Simulation summary

1. C8H16N2O2 (P21/c): r2SCAN+rVV10 shifted to the HSE06 gap refractive index at long wavelengths 1.58, electronic permittivity 2.51, refractive index at 589 nm 1.60, birefringence at long wavelengths 0.079, birefringence at 589 nm 0.090, Abbe number 43
2. AmS2Cl2 (C2/m): r2SCAN+rVV10 shifted to the HSE06 gap refractive index at long wavelengths 3.02, electronic permittivity 9.10, birefringence at long wavelengths 0.848, birefringence at 589 nm 0.874, onset of direct absorption at 1 per μm 0.74 eV
3. IrSbAs (P21/c): r2SCAN shifted to the HSE06 gap refractive index at long wavelengths 4.17, electronic permittivity 17.3, refractive index at 589 nm 4.88, birefringence at long wavelengths 0.289, birefringence at 589 nm 0.283, onset of direct absorption at 1 per μm 1.48 eV
4. Cs2TmNpSe4 (P2/m): r2SCAN+rVV10 shifted to the HSE06 gap refractive index at long wavelengths 2.33, electronic permittivity 5.43, refractive index at 589 nm 2.52, birefringence at long wavelengths 0.243, birefringence at 589 nm 0.275, onset of direct absorption at 1 per μm 1.53 eV
5. Bi2MgSe4 (R-3m): r2SCAN shifted to the HSE06 gap + SOC refractive index at long wavelengths 3.78, electronic permittivity 14.3, refractive index at 589 nm 4.40, birefringence at long wavelengths 0.208, birefringence at 589 nm 0.212, onset of direct absorption at 1 per μm 0.75 eV
6. C16H13NO7Zn (P-1): r2SCAN+rVV10 shifted to the HSE06 gap refractive index at long wavelengths 1.83, electronic permittivity 3.33, refractive index at 589 nm 1.89, birefringence at long wavelengths 0.459, birefringence at 589 nm 0.541, Abbe number 16
7. ordered K0.5Na0.5AgSe (P-3m1): r2SCAN+rVV10 shifted to the HSE06 gap refractive index at long wavelengths 2.58, electronic permittivity 6.68, refractive index at 589 nm 2.68, birefringence at long wavelengths 0.527, birefringence at 589 nm 0.447, onset of direct absorption at 1 per μm 1.01 eV
8. BaMgSn (Pnma): r2SCAN shifted to the HSE06 gap + SOC refractive index at long wavelengths 5.16, electronic permittivity 26.6, refractive index at 589 nm 4.01, birefringence at long wavelengths 1.217, birefringence at 589 nm 0.596, onset of direct absorption at 1 per μm 0.23 eV
9. Na2NpTaN4 (P2/m): r2SCAN shifted to the HSE06 gap refractive index at long wavelengths 2.71, electronic permittivity 7.32, refractive index at 589 nm 3.12, birefringence at long wavelengths 0.777, birefringence at 589 nm 1.421, onset of direct absorption at 1 per μm 2.29 eV
10. gadolinium orthoniobate (C2/c): r2SCAN shifted to the HSE06 gap refractive index at long wavelengths 2.12, electronic permittivity 4.50, refractive index at 589 nm 2.17, birefringence at long wavelengths 0.103, birefringence at 589 nm 0.113, Abbe number 36
11. Ba(OH)Br·4H2O (P-1): r2SCAN+rVV10 shifted to the HSE06 gap refractive index at long wavelengths 1.59, electronic permittivity 2.53, refractive index at 589 nm 1.61, birefringence at long wavelengths 0.013, birefringence at 589 nm 0.014, Abbe number 50
12. C6H16Cl2N2Pd (Cc): r2SCAN+rVV10 shifted to the HSE06 gap refractive index at long wavelengths 1.72, electronic permittivity 2.97, refractive index at 589 nm 1.75, birefringence at long wavelengths 0.067, birefringence at 589 nm 0.078, Abbe number 31
13. NaIrF5 (C2/c): r2SCAN shifted to the HSE06 gap refractive index at long wavelengths 1.61, electronic permittivity 2.58, refractive index at 589 nm 1.66, birefringence at long wavelengths 0.014, birefringence at 589 nm 0.022, onset of direct absorption at 1 per μm 2.39 eV
14. TlH3F4 (R-3c): r2SCAN shifted to the HSE06 gap refractive index at long wavelengths 1.53, electronic permittivity 2.35, refractive index at 589 nm 1.55, birefringence at long wavelengths 0.020, birefringence at 589 nm 0.018, Abbe number 43
15. Na2CuO2 (Immm): r2SCAN shifted to the HSE06 gap refractive index at long wavelengths 1.94, electronic permittivity 3.76, refractive index at 589 nm 2.11, birefringence at long wavelengths 0.414, birefringence at 589 nm 0.689, onset of direct absorption at 1 per μm 2.59 eV
16. ordered Cs1.5Rb0.5HgCl4 (P-3m1): r2SCAN+rVV10 shifted to the HSE06 gap refractive index at long wavelengths 1.67, electronic permittivity 2.78, refractive index at 589 nm 1.70, birefringence at long wavelengths 0.081, birefringence at 589 nm 0.088, Abbe number 31